Calculated properties

Q: What does r2SCAN give for cubic In2Li3Rh3 in Pn-3m, No. 224?
A: The volume of the unit cell is 237.9 Å³ and the number of formula units Z is 2.

Task: estimate the PBE result for tetragonal AlInO3 in I4/mcm, No. 140.
Answer: volume of the unit cell 204.5 Å³ and number of formula units Z 4